DFT results

1. CrMg$_{16}$Sr$_7$O$_{24}$ (space group Cm): r²SCAN (remark: the magnetic order is undecided) magnetic moment 4.00 μB per formula unit
2. hafnium nitride (space group P6$_3$/mmc): r²SCAN total spin moment 0.00 μB/formula unit
3. CrCaF$_5$ (space group C2/c): r²SCAN+U+rVV10 total magnetic moment 0.00 μB/formula unit
4. GaNi$_3$Mn (space group C2/c): GGA-PBEsol (remark: other calculations of this phase find no net moment) magnetic moment 3.58 μB per formula unit
5. SCBO (space group I4/mcm): r²SCAN net magnetic moment 0.00 μB per formula unit
6. L21 Co$_2$TiGe: GGA-PBEsol total spin moment 1.98 μB/formula unit
7. Sr2Cu6As5 (space group I4/mmm): r²SCAN net moment per formula unit 0.00 μB
8. manganese chloride (space group C2/m): optB86b-vdW total magnetic moment 0.00 μB/formula unit
9. Os$_2$ThB$_3$ (space group Cmmm): r²SCAN total spin moment 0.00 μB/formula unit
10. sodium orthoniobate (space group I$\bar{4}$3m): r²SCAN total magnetic moment 0.00 μB/formula unit
11. TaMg$_2$O$_4$ (space group Pmma): r²SCAN total magnetic moment per formula unit 0.00 μB
12. YBaCsF$_6$ (space group R3): HSE magnetic moment per formula unit 0.00 μB
13. BaMgSiO4 (space group P63): r²SCAN magnetic moment per formula unit 0.00 μB
14. Ni6Cu2Zn (space group Fmmm): HSE (remark: doubtful: the cell isn't fully relaxed; another spin order may be lower) magnetic moment per formula unit 4.18 μB
15. LaBa$_3$As$_3$ (space group R3c): HSEsol total magnetic moment 0.00 μB/formula unit
16. Eu$_2$O$_2$S (space group P$\bar{3}$m1): mBEEF magnetic moment 12.0 μB/formula unit
17. V11Ga2Al3 (space group Cmm2): GGA-PBE magnetic moment 1.25 μB per formula unit
18. Ag5Mn2Sb (space group I4mm): GGA-PBEsol total spin moment per formula unit 0.00 μB
19. PtRuBaO$_6$ (space group P312): optB88-vdW net moment 1.99 μB/formula unit
20. orthorhombic Sb2Se3 (space group Pnma): GGA-PBE magnetic moment 0.00 μB per formula unit
21. MnCr$_2$C (space group Cmcm): r²SCAN net magnetic moment 0.00 μB per formula unit
22. VIrO$_5$ (space group C2/c): r²SCAN+U magnetic moment per formula unit 0.00 μB
23. Pt$_2$Ni$_6$Cr (space group C2/m): r²SCAN total magnetic moment per formula unit 7.58 μB
24. Zn$_3$HgSe$_3$S (space group Cm): r²SCAN+rVV10 total spin moment 0.00 μB per formula unit
25. CdFe$_2$Mn (space group P4/mmm): LDA (remark: another spin order may be lower) net magnetic moment 5.94 μB per formula unit
26. RbFeTiO4 (space group P321): r²SCAN+U net moment 0.00 μB/formula unit
27. GaTi$_2$ (space group P6$_3$/mmc): optB88-vdW total magnetic moment per formula unit 0.00 μB
28. CuCoRhIr (space group P3m1): GGA-PBEsol (remark: another spin order may be lower) net magnetic moment 2.65 μB/formula unit
29. Ag7Au2 (space group P-31m): r²SCAN magnetic moment 0.00 μB per formula unit
30. V$_3$Ga$_2$LiO$_8$ (space group R$\bar{3}$m): HSE total magnetic moment per formula unit 0.00 μB
31. AlNdSiGe (space group P3m1): GGA-PBEsol (remark: another spin order may be lower) net magnetic moment 3.48 μB per formula unit
32. Ni$_7$GdO$_{12}$ (space group Im$\bar{3}$): r²SCAN (remark: the magnetic order is undecided) net magnetic moment 0.00 μB per formula unit